compound	symmetry	functional	result
Mn3Co4Ga intermetallic	I4/mmm	DFT (r2SCAN)	vib. free energy (50 K) 42 meV per atom; vib. free energy (100 K) 40 meV per atom; vib. free energy (200 K) 29 meV per atom; vib. free energy (298 K) 7 meV per atom; vib. free energy (600 K) -100 meV per atom; vib. free energy (1000 K) -301 meV per atom
Ga4As3Sb	P3m1	PET-OMat-S (machine-learned potential)	lowest Γ-point phonon frequency excluding acoustic modes (imaginary reported as negative) 35.67 1/cm; mean κ_lat (T = 300 K) 14.88 W/(m K); 300 K lattice thermal conductivity (LTC) transverse to the c axis 16.60 W/(m K); lattice contribution to the c-axis thermal conductivity at 300 K 11.43 W/(m K); directionally averaged lattice thermal conductivity at 300 K without isotope scattering 15.11 W/(m K)